Simulation summary

orthorhombic Ca2SnN [Cmcm, No. 63] was studied in r2SCAN meta-GGA, where its PDOS(E_F) of calcium 3d orbitals per eV per atom of Ca equals 0.051, its PDOS(E_F) of tin 5s orbitals per eV per atom of Sn equals 0.045, its PDOS(E_F) of tin 5p orbitals per eV per atom of Sn equals 0.37 and its PDOS(E_F) of nitrogen 2p orbitals per eV per atom of N equals 0.089.